Compound & Symmetry & Theory & Result \\
\hline
tetragonal Mo$_{4}$IrRhCu$_{2}$ & P4/mmm & DFT-PBEsol & unit cell volume (Z = 1) 111.3 Å³ \\
trigonal WMoB & P3m1 & DFT-PBEsol & unit-cell volume 38.04 Å³; number of atoms in the cell 3; volume per atom 12.68 Å³ \\
rhombohedral Sc$_{4}$RhNi$_{2}$Zn & R$\bar{3}$m & hybrid DFT (HSE06) & cell volume V (hexagonal axes) 401.2 Å³; number of atoms in the cell 24 \\
BeF2 & Imm2 & DFT-PBE & cell volume (Z = 10) 613.5 Å³ \\
trigonal SrCCl & P$\bar{3}$m1 & r²SCAN+rVV10 & volume of the conventional unit cell (Z = 2) 211.6 Å³ \\
trigonal HfTiN$_{2}$ & P$\bar{3}$m1 & LAK & unit-cell volume 86.66 Å³; number of atoms in the cell 8 \\
tetragonal Au$_{5}$Ga$_{4}$ & I4/m & DFT (r2SCAN) & cell volume (Z = 2) 368.8 Å³; volume per atom 20.49 Å³ \\
monoclinic Mo$_{3}$HSI$_{3}$ & C2/m & DFT (r2SCAN) & volume of the conventional unit cell 771.2 Å³; number of formula units Z 4 \\
CaSn4S5 & Immm & DFT (r2SCAN) & volume of the unit cell 489.0 Å³; number of atoms in the cell 20 \\
tetragonal CuIn$_{5}$ & P4/mmm & PET-MAD-S 1.6 (machine-learned potential) & unit-cell volume 137.5 Å³; number of atoms in the cell 6; volume per atom 22.92 Å³ \\
magnesite (MgCO3) & R-3c & r²SCAN+rVV10 & cell volume (hexagonal axes) 275.1 Å³; number of atoms in the cell 30; volume per atom 9.170 Å³ \\
tetragonal Ni$_{3}$Fe & I4/mmm & PET-OMat-S (machine-learned potential) & conventional cell volume (Z = 2) 87.85 Å³; volume per atom 10.98 Å³ \\